First-principles data

crystal	space group	functional	result
Nb3ULi2N6	C2/m	r2SCAN	E above hull 28 meV atom⁻¹; cohesive energy 6.06 eV per atom; DOS(EF) 0.27 per eV per atom; band-structure Sommerfeld coefficient γ_band 7.7 mJ/(mol K²); D_calc 7.83 g/cm3; DFT+SOC formation energy -1.353 eV per atom
Ag2La6ON	P21/c	r²SCAN+rVV10	E above hull 13 meV atom⁻¹; cohesive energy 5.00 eV per atom; DOS(EF) 0.68 per eV per atom; band-structure Sommerfeld coefficient γ_band 16.1 mJ/(mol K²); D_calc 7.01 g/cm3